DFT results

According to DFT-r2SCAN, HfZn3 (P6_3/mmc, No. 194) has a calculated electronic band gap of 0.00 eV. According to DFT-PBEsol, MgCu2GeSe3Te (Cm, No. 8) has a Voigt–Reuss–Hill shear modulus of 21.76 GPa, a Young's modulus (Voigt–Reuss–Hill average) of 58.27 GPa, a νH of 0.339, a longitudinal sound velocity vl (polycrystalline) of 4.151 km s⁻¹, an aggregate shear-wave velocity VS of 2.048 km s⁻¹ and a θD from the mean sound velocity of 238.8 K. At the DFT-r2SCAN level, Ba2ZnO3 (C2/c, No. 15) shows a largest ωLO among the polar modes of 613 cm^-1. At the DFT-r2SCAN level, Y2PtAu3Ga4 (P-4m2, No. 115) shows a bare Drude plasma energy of 5.25 eV, a minimum principal-axis bare plasma energy ħω_p,min of 4.37 eV, an energy of the lowest plasmon mode of 13.47 eV, a plasmonic quality factor −ε1/ε2 at 633 nm of 0.46, a solar absorptance of an opaque sample of 36 % and a fraction of daylight transmitted by a 10-nm-thick film of 33 %. According to EV93, the (100) surface of CeRh2Ge2 (I4/mmm) (8.2 Å film) has a density of electronic states g(E) within roughly 0.2 eV on either side of the Fermi level of 1.681 states/eV per atom, an electron spin polarization in an energy window around EF of 59.78 % and a largest atomic spin magnetic moment of 0.825 μB. According to r²SCAN+U, the (100) surface of FeNbO4 (C2/m) (ending in O over Nb) has an on-site magnetic moment μ of the outermost Fe atoms of 3.75 μB. When Nb3Pt (Pm-3n) is measured, the superconducting temperature is 11.1 K (A15). At the DFT-r2SCAN level, A15 Nb3Pt (Pm-3n) shows an electron–phonon coupling constant λ of 2.38, a relative contribution of the three lowest phonon branches to λ of 38 %, a superconducting transition temperature of 27 K, an anisotropic superconducting transition temperature of 25 K, a critical temperature Tc estimated with McMillan's equation of 22 K and a Tc^AD of 27 K. According to r²SCAN+rVV10, amorphous Zn61Sn39 oxide (remark: a learned potential made the glass) has a high-frequency dielectric constant of 4.29 and a total static dielectric constant of 14.6.